Computed values

Within DFT (r2SCAN), B₄TiW₂ (P4₂/mmc) is found to have a volume of the conventional unit cell of 133.4 Å³ and a number of atoms in the cell of 14.